Calculated properties

In2 N4 Sc1 Y1 (R-3m, rhombohedral) by GGA-PBEsol -> enthalpy of formation -0.90 eV/atom